DFT results

Cu2Ag [P4/nmm] was studied in DFT (PBEsol), where its unit cell volume (6 atoms) equals 82.33 Å³.
ScGaO₃ [R3̄] was studied in r2SCAN meta-GGA, where its cell volume (hexagonal axes) equals 319.2 Å³ and its number of formula units Z equals 6.